Computed values

## Mg2AgAlTe4 (I-42m)
PET-OMAD-S (machine-learned potential) results
lowest zone-center optical phonon frequency (negative if imaginary): 40.59 cm^-1

## Ag2ZnGeS2Te2 (Fmm2), with the lattice vectors of Ag2ZnSnS2Te2
PET-OMAD-S (machine-learned potential) results
lowest zone-center optical phonon frequency (negative if imaginary): 42.81 cm^-1

## Ni2Au2In5Bi (P3m1)
SevenNet-l3i5 (machine-learned potential) results
remark: doubtful: it relaxed to a cell whose proportions differ from the given one's by over 8%
lowest zone-center optical phonon frequency (negative if imaginary): 21.94 cm^-1

## ordered Hf0.5Zr0.5Au (Pmmm)
PET-OMAD-S (machine-learned potential) results
lowest zone-center optical phonon frequency (negative if imaginary): 68.31 cm^-1

## Ir2NiAg2 (R-3m)
PET-OMat-S (machine-learned potential) results
lowest zone-center optical phonon frequency (negative if imaginary): 47.28 cm^-1

## HfNbMo2C4 (Cmmm)
PET-MAD-S 1.6 (machine-learned potential) results
lowest zone-center optical phonon frequency (negative if imaginary): -129.0 cm^-1

## MgSb2O6 (C2/m)
r2SCAN+D3(BJ) results
lowest zone-center optical phonon frequency (negative if imaginary): -54.27 cm^-1
mean high-frequency relative permittivity: 3.716
static refractive index n(0) averaged over directions: 1.928
observed: MgSb2O6 (bystromite, P42/mnm): refractive index 1.885 (at 589 nm)

## RbLiF2 (Cmcm)
GGA-PBEsol results
lowest zone-center optical phonon frequency (negative if imaginary): 77.00 cm^-1
mean high-frequency relative permittivity: 2.140
static refractive index n(0) averaged over directions: 1.463

## ZnBiAsSe (R3m), on the lattice of ZnInAsSe
r²SCAN results
lowest zone-center optical phonon frequency (negative if imaginary): 28.32 cm^-1

## VCr2 (C2/m)
r²SCAN results
lowest zone-center optical phonon frequency (negative if imaginary): 231.9 cm^-1

## Ba2LuPO6 (Fm-3m)
HSE results
lowest zone-center optical phonon frequency (negative if imaginary): 137.8 cm^-1

## Sc3IrRhPb (I4/mmm)
PET-MAD-S 1.6 (machine-learned potential) results
lowest zone-center optical phonon frequency (negative if imaginary): 48.25 cm^-1

## KRhF6 (R-3)
SevenNet-0 (machine-learned potential) results
lowest zone-center optical phonon frequency (negative if imaginary): 36.12 cm^-1

## NaLuPo2 (R-3m)
r²SCAN results
lowest zone-center optical phonon frequency (negative if imaginary): 69.47 cm^-1
mean high-frequency relative permittivity: 7.728
static refractive index n(0) averaged over directions: 2.780
extraordinary minus ordinary refractive index: -0.432

## LiZnSBr (P3m1), on the lattice of LiCdSBr
GGA-PBEsol results
lowest zone-center optical phonon frequency (negative if imaginary): 55.36 cm^-1

## Ta3Nb2W (Cmmm)
PET-MAD-S 1.6 (machine-learned potential) results
lowest zone-center optical phonon frequency (negative if imaginary): 75.80 cm^-1